Simulation summary

According to r2SCAN meta-GGA, NaN3 (R-3m) has a formation energy per atom of -0.13 eV per atom. In experiments on it, the formation enthalpy is 21.71 kJ/mol, or 0.05625 eV/atom (298 K). According to DFT (PBEsol), Bi1 O3 Sb1 (No. 33) has a formation energy per atom of -1.29 eV per atom. According to r2SCAN meta-GGA, La2 O6 Pb1 Sn1 (No. 146) has a formation energy per atom of -2.59 eV per atom. At the HSE06 hybrid DFT level, Au3 In2 Pd2 (No. 12) shows a formation energy per atom of -0.41 eV per atom. At the optB88-vdW level, Rh3 Ru1 (No. 221) (remark: doubtful: it includes the strain energy of another functional's geometry) shows a formation energy per atom of 0.05 eV per atom. According to r2SCAN meta-GGA, Pd2 Rh1 S4 (No. 74) has a formation energy per atom of -0.44 eV per atom. At the r2SCAN meta-GGA level, TiIrSn (F-43m) shows a formation energy per atom of -0.67 eV per atom. At the r2SCAN+rVV10 level, Ge2 S3 Se1 (No. 8) shows a formation energy per atom of -0.33 eV per atom.